r²SCAN+rVV10 with HSE06 band edges run on Cu2CdSiTe2Se2 [Fmm2], Se on Te's site, in the growth that favours it most finished: E_form at the VBM (q = 0) = -0.05 eV
r²SCAN with HSE06 band edges run on K2NiF4-type Ca₂SiO₄, Hᵢ center, in the growth regime where the defect forms most readily finished: E_form at the VBM (q = +1) = -0.76 eV, E_form at the VBM (q = 0) = 3.47 eV, E_form at the VBM (q = -1) = 6.16 eV
r²SCAN+rVV10 with HSE06 band edges run on Tl3Cu3Ta2S8 [C2], S vacancy, site 4c at 0.17 1.0 0.93, in the growth that favours it most (remark: further charges may be stable) finished: E_form at the VBM (q = +2) = 1.14 eV, E_form at the VBM (q = +1) = 1.62 eV, E_form at the VBM (q = 0) = 2.67 eV, E_form at the VBM (q = -1) = 4.95 eV, E_form at the VBM (q = -2) = 7.38 eV, E_form at the VBM (q = -3) = 10.20 eV
r²SCAN with HSE06 band edges run on magnesium zinc oxide (Mg₃ZnO₄) [P4/mmm], Li(Mg) center, Wyck. 2h, x/a = 0.5, y/b = 0.5, z/c = 0.25, allowed chemical potentials that minimize the defect's E_f (remark: further charges may be stable) finished: E_form at the VBM (q = 0) = 1.21 eV, E_form at the VBM (q = -1) = 1.68 eV
r²SCAN with HSE06 band edges run on reidite (ZrSiO₄) [I4₁/a], N(O) center, in the growth regime where the defect forms most readily (remark: further charges may be stable) finished: E_form at the VBM (q = +3) = -1.28 eV, E_form at the VBM (q = +1) = 0.94 eV, E_form at the VBM (q = 0) = 2.24 eV, E_form at the VBM (q = -1) = 4.80 eV
r²SCAN with HSE06 band edges run on iridium vanadium oxide (IrV₃O₉) [C2/c], interstitial vanadium, in the growth regime where the defect forms most readily finished: E_form at the VBM (q = +3) = 2.39 eV
r²SCAN with HSE06 band edges run on BaTiO3 [C2221], Ba vacancy, site 8c at 0.01 0.33 0.1, in the growth that favours it most finished: E_form at the VBM (q = +4) = 0.32 eV, E_form at the VBM (q = +3) = -0.21 eV, E_form at the VBM (q = +2) = 0.76 eV, E_form at the VBM (q = +1) = 2.42 eV, E_form at the VBM (q = 0) = 3.42 eV, E_form at the VBM (q = -2) = 5.02 eV
r²SCAN with HSE06 band edges run on bismite (Bi₂O₃), C(O) center, 4e position (0.28, 0.2, 0.21), grown under conditions most conducive to this defect (remark: further charges may be stable) finished: E_form at the VBM (q = +2) = 1.60 eV, E_form at the VBM (q = +1) = 3.86 eV, E_form at the VBM (q = 0) = 5.94 eV, E_form at the VBM (q = -1) = 7.23 eV